First-principles data

crystal	space group	theory	remark	result
Cs2LiSrBr5	Cmc21, #36	r2SCAN+rVV10	-	magnitude of e²qQ/h at the Sr site 24.7 MHz; max. NQR freq. (Sr) 3.88 MHz
GaN channel with a Ti0.5Zr0.5O1.45N0.36 dielectric	-	DFT-r2SCAN	a learned potential made the glass	insulator mass density ρ 4.652 g/cm³; high-frequency dielectric constant of the insulator 5.665